Calculated properties

crystal  space group  method  result
GaCu6Ni  I4/mmm  r2SCAN  interband ε2 (0.5 eV) 49; interband ε2 (0.75 eV) 32; interband ε2 (1 eV) 32; interband ε2 (1.25 eV) 15; interband ε2 (1.5 eV) 14; interband ε2 (2 eV) 13
Zn2PdMgSc4  R-3m  r2SCAN  plasma frequency 3.79 eV; rms Fermi velocity 4.05 ×10⁵ m/s; resistivity times mean free path 15.3 ×10⁻¹⁶ Ω m²; lowest plasma frequency 3.52 eV; highest plasma frequency 3.92 eV; resistivity times mean free path along best axis 14.6 ×10⁻¹⁶ Ω m²
NiCo6Fe2Y3  R-3m  r2SCAN  volume 15 Å³ per atom
Sn2Ru2Sc  Pmmn  r2SCAN  colour CIELAB (L*) 73; colour CIELAB (a*) 6; colour CIELAB (b*) 4; colour CIELAB (C*) 7